Task: estimate the HSE06 result for ScZr2Si (space group I-4m2) (remark: without LO-TO splitting).
Answer: top zone-centre optical mode 271 cm^-1

Task: estimate the r²SCAN+rVV10 result for NaSr2CeS4 (space group P2/m).
Answer: total magnetic moment per atom 0.00 μ_B/atom

Q: What does r2SCAN give for Rb3LiCd2H8 (space group P-3m1)?
A: The energy above the hull (EAH) is 27 meV per atom, the cohesion energy is 1.98 eV atom⁻¹ and the ρ is 3.33 g/cm3.

Task: estimate the r2SCAN result for TaNb2W (space group F-43m).
Answer: L* value 77, CIE a* 0.00, b* value 0.00 and chroma C* 0.00

Task: estimate the r2SCAN result for Mg4PdAg2Au (space group R-3m).
Answer: average volume per atom 17.3 Å³ per atom

Q: What does r2SCAN give for MnCo2CuInSi (space group P4/nmm)?
A: The enthalpy of formation is -0.12 eV atom⁻¹.

Task: estimate the r2SCAN result for ZrAgZnIn (space group Pmmm).
Answer: second-order elastic constant C11 124 GPa, second-order elastic constant C12 94.3 GPa, second-order elastic constant C13 97.1 GPa, second-order elastic constant C22 127 GPa, second-order elastic constant C23 64.9 GPa and second-order elastic constant C33 145 GPa

Q: What does PBEsol give for TaRuAs (space group F-43m)?
A: The average volume per atom is 17.2 Å³ per atom.

Q: What does r2SCAN give for Sc3PtCu2 (space group P-3m1) (remark: metallic, and in good metals electrons carry most of the heat)?
A: The K/μ is 2.56, the longitudinal sound velocity is 4.83 km s⁻¹, the sound velocity vT (shear mode) is 2.45 km s⁻¹, the average sound speed v_avg is 2.74 km s⁻¹, the Debye characteristic temperature is 317 K and the κ_min is 0.81 W/(m K).

Task: estimate the r2SCAN result for Hf5C4O (space group C2/m).
Answer: average volume per atom 12.4 Å³ per atom

Q: What does r²SCAN+rVV10 with HSE06 band edges give for La at the Ba position in Ba2YGaTe5 (space group Cmc21) (site at 0 0.13 0.36, multiplicity 4, Wyckoff letter a)?
A: The transition level ε(+1/0) measured from the VBM is 1.06 eV and the transition level ε(+1/0) measured down from the CBM is 0.02 eV.

Task: estimate the r2SCAN result for LaCu (space group Pnma).
Answer: average volume per atom 24.7 Å³ per atom

Q: What does r2SCAN give for YRh4B4 (space group P42/n)?
A: The enthalpy of formation is -0.65 eV atom⁻¹.

Task: estimate the r²SCAN+rVV10 result for Tl3PmAc2Se6 (space group C2/m).
Answer: average volume per atom 32.5 Å³ per atom

Q: What does r2SCAN give for CsBiO2 (space group C2/c)?
A: The average second-order on-site IFC of Cs atoms is 36 N/m, the average second-order on-site IFC of Bi atoms is 277 N/m and the average second-order on-site IFC of O atoms is 133 N/m.

Task: estimate the r2SCAN result for Ag6Ge2O7 (space group P21).
Answer: second-order elastic constant C46 -1.1 GPa